Simulation summary

Within LDA, RbGaP in C2/m is found to have a harmonic mean of the directional hole effective masses of 0.395 m0. TiSiC2 in Pmc21 was studied in r²SCAN, where its harmonic mean of the directional hole effective masses equals 0.535 m0. Within LDA, Ca5S4Se in I4/mmm is found to have a harmonic mean of the directional hole effective masses of 0.431 m0. ordered Mg0.8Zn0.2O in I4/m was studied in WC (remark: doubtful), where its harmonic mean of the directional hole effective masses equals 2.496 m0.